Simulation summary

[r2SCAN+rVV10] trigonal Ba₂CaSe₃ (P3̄m1), T = 300 K: κL along a = 3.9 W m-1 K-1, b-axis lattice thermal conductivity = 3.9 W m-1 K-1, κL,c = 3.9 W m-1 K-1
[r²SCAN] MgNiTh2N4 (Pmm2): longest Th bond length in the first coordination shell = 2.726 Å
[LDA] NiZrGeAs (P4/nmm), at 2 GPa (remark: doubtful: the average over energy may be far from the value at the Fermi level itself, and can even change the other way): DOS within ~0.2 eV of EF = 0.800 states/eV per atom
[r²SCAN] trigonal Y₂O₂(CN₂) (P3̄m1), T = 300 K: intragranular κ_lat along the a axis (grain size 100 nm) = 8.5 W m-1 K-1, intragrain lattice thermal conductivity along b for a grain size of 100 nm = 8.5 W m-1 K-1, intragranular κ_lat along the c axis (grain size 100 nm) = 4.3 W m-1 K-1